First-principles data

Q: What does r2SCAN + spin-orbit coupling give for conduction electrons in cubic antiperovskite Sr3BiN (remark: The undoped crystal's own electrons and holes change the coefficient by 10 μV/K or more up to 10¹⁸ per cm³ at 600 K and up to 10¹⁹ at 900 K, and the second set's often at heavier doping and lower temperature too. Those values hang on the gap, and on giving electrons and holes the same relaxation time. r2SCAN usually makes a gap too narrow. HSE06 gives these bands a gap of 0.58 eV)?
A: The Seebeck coefficient at room temperature and a carrier concentration of 1e+18 cm⁻³ is -393 μV K⁻¹, the Seebeck coefficient at room temperature and a carrier concentration of 1e+19 cm⁻³ is -206 μV K⁻¹ and the Seebeck coefficient at room temperature and a carrier concentration of 1e+20 cm⁻³ is -74 μV K⁻¹.

Task: estimate the DFT-r2SCAN result for Hf3CBi [#63].
Answer: ε_2 at 3 eV excluding the intraband (Drude) term 10 and ε_2 at 5 eV excluding the intraband (Drude) term 12